compound, symmetry, theory, result
ThO2, Fm-3m, PET-MAD-S 1.6+D3(BJ) (machine-learned potential), conventional cell volume (12 atoms) 174.5 Å³
ZrTiN, Pmn21, DFT-LDA, conventional cell volume 81.40 Å³; number of formula units Z 2